## Zn2BPN4 (I-4), (123) surface
DFT-r2SCAN results
remark: may be polar
surface energy: 2.09 J/m2

## ScPtZn2 (Pmmn)
DFT-r2SCAN results
calculated Eg: 0.00 eV

## Pd2AuZn6 (P-62m)
DFT-r2SCAN results
shear modulus μ: 26.9 GPa
modulus of elasticity: 75.4 GPa
Poisson's ratio ν: 0.40
density: 10.1 g/cm3
hydrostatic bulk modulus: 122 GPa
AU: 0.43

## La4Bi2O9 (P1)
DFT-r2SCAN results
per-atom electron population of the occupied Bi(6p) states: 1.5
VBM-referenced center of mass of the occupied Bi 6p partial DOS: -3.21 eV
per-atom electron population of the occupied O(2p) states: 4.8
VBM-referenced center of mass of the occupied O 2p partial DOS: -1.83 eV

## B3As2Sb (I-4m2), +2% biaxial strain in the (001) plane
PET-OMAD-S (machine-learned potential) results
total energy per atom referenced to zero strain: 8.400 meV atom⁻¹
mean in-plane normal stress in the tension-positive convention: 4.357 GPa

## Pd3Au2Ga2 (C2/m)
DFT-r2SCAN results
C11: 156 GPa
C12: 151 GPa
C13: 95.3 GPa
C22: 207 GPa
C23: 95.1 GPa
C33: 184 GPa

## Nd5Pm3N8 (R-3m)
DFT-r2SCAN results
remark: 4f levels left out
calculated Eg: 0.13 eV

## SrThBr6 (Pmma)
r2SCAN+rVV10 results
mean Bader charge on strontium atoms: 1.59 e
mean Bader charge on thorium atoms: 2.47 e
mean Bader charge on bromine atoms: -0.68 e

## Cu3Sn3S8 (R-3m)
DFT-r2SCAN results
net spin moment: 0.07 μ_B/atom

## AlBP2 (P-4m2), +1% biaxial strain in the (001) plane
DFT-PBEsol results
lowest ω_opt(Γ) (< 0 if imaginary): 180.9 cm⁻¹
Tr(κL)/3 at 300 K: 81.88 W m⁻¹ K⁻¹
lattice thermal conductivity perpendicular to the c axis at 300 K: 87.72 W m⁻¹ K⁻¹
c-axis lattice thermal conductivity at 300 K: 70.18 W m⁻¹ K⁻¹
direction-averaged lattice contribution to the thermal conductivity at 300 K with every element isotopically pure: 83.02 W m⁻¹ K⁻¹

## LiMgLaPd2 (I-4m2), -0.8% uniaxial strain along [100]
DFT-r2SCAN results
lowest ω_opt(Γ) (< 0 if imaginary): 81.38 cm⁻¹

## thorium monoantimonide (Fm-3m)
DFT-r2SCAN results
density: 9.07 g/cm3
energy above the lowest-energy combination of other phases: -66 meV atom⁻¹
cohesion energy: 5.32 eV/atom
DOS at the Fermi level: 0.74 per eV per atom

## Rb2Ag4S3 (C2/m), interstitial rubidium (Rb_i)
DFT-HSE06 results
donor level (+/0) above Ev: 0.92 eV
donor level (+/0) below Ec: 0.02 eV

## MnP-type platinum monogermanide (Pnma), at 300 K
DFT-r2SCAN results
remark: metallic, and in good metals electrons carry most of the heat; the lattice part leaves out scattering by electrons, so may be too high
electronic thermal conductivity LσT at 300 K (Wiedemann–Franz): 33 W m⁻¹ K⁻¹
κL: 2.4 W m⁻¹ K⁻¹
κL (isotopically pure): 2.4 W m⁻¹ K⁻¹
lattice thermal conductivity of a polycrystal with 100 nm grains: 1.8 W m⁻¹ K⁻¹
lattice heat diffusivity: 1.0 mm²/s
volumetric heat capacity at constant volume: 2.42 MJ/(m³ K)
heat-capacity-weighted relative anharmonic linewidth (% of phonon frequency): 2.8

## Na2AgHgF8 (P-1)
DFT-r2SCAN results
E_form: -1.88 eV/atom

## LiNbO3-type ZnSnO3 (R3c)
DFT-HSE06 results
calculated smallest direct gap: 3.13 eV
calculated E_gap with SO coupling: 3.12 eV
measured: band gap = 3.4 eV

## C6H6NO6P (P21)
r2SCAN + spin-orbit coupling results
r2SCAN+SOC band gap: 2.91 eV

## Fe6CN2 (P-31m), at 20 GPa
OFR2 results
net spin moment: 0.84 μ_B/atom

## PdCrSe3 (R-3)
r2SCAN+rVV10 results
density: 6.47 g/cm3
cohesion energy: 3.80 eV/atom
DOS at the Fermi level: 0.431 per eV per atom

## FeIr (Cm)
DFT-r2SCAN results
Fe-projected spin moment magnitude from a calculation with spin-orbit coupling: 3.05 μB

## C6H8B2O4 (P-1)
r2SCAN+rVV10 shifted to the HSE06 gap results
optical absorption edge at 1 μm⁻¹ (direct transitions only): 4.19 eV
calculated absorption onset relative to the band gap: 0.19 eV
optical absorption edge at 10 μm⁻¹ (direct transitions only): 4.39 eV
optical absorption coefficient for vertical transitions at a wavelength of 589 nm: 0.00 per μm
limiting efficiency of a 0.5-micrometre-thick solar cell based on the direct absorption spectrum: 0.0 %

## InSnSb (R3m)
r2SCAN+rVV10 results
imaginary part of the interband dielectric function at 3 eV: 11
imaginary part of the interband dielectric function at 5 eV: 4.0

## I4/mmm TiAl3(101) on P63mc InN(0001)B, fit 2
r2SCAN+rVV10 results
remark: this method failed a lab check: work of separation
work of separation W_sep: 3.75 J/m2

## Sr2(Se2O5)(SeO3) (P-1)
DFT-r2SCAN results
atomic volume: 17.0 Å^3/atom

## Rb3PmHo2Se6 (C2/m)
r2SCAN+rVV10 results
conduction-band effective mass: 0.52 m_e

## Ga2AlAs3 (Cmc21)
DFT-PBEsol results
atomic volume: 22.7 Å^3/atom

## La18Ni12O41 (Cm)
r2SCAN+U results
atomic volume: 12.9 Å^3/atom

## LaVO3 (Pnma)
r2SCAN+U results
density: 6.50 g/cm3
energy above the lowest-energy combination of other phases: -62 meV atom⁻¹

## Ti2In (P63/mmc), neutral oxygen interstitial defect (O_i), 36-atom cell, from the pure elements
DFT-r2SCAN results
remark: doubtful: the cell, or its vacuum, may be too small for this result
defect formation enthalpy ΔHf: -4.50 eV

## Ti4CuZn3 (P4/mmm)
DFT-r2SCAN results
TCW: 280 K

## TlAc2US6 (R3)
r2SCAN+rVV10 results
NN U–S separation: 2.62 Å
NN Ac–S separation: 2.94 Å
NN Tl–S separation: 3.00 Å

## Mg2OS (Pmmn), at 4 GPa
DFT-PBEsol results
lowest ω_opt(Γ) (< 0 if imaginary): 123.6 cm⁻¹
Tr(κL)/3 at 300 K: 11.51 W m⁻¹ K⁻¹
direction-averaged lattice contribution to the thermal conductivity at 300 K with every element isotopically pure: 11.96 W m⁻¹ K⁻¹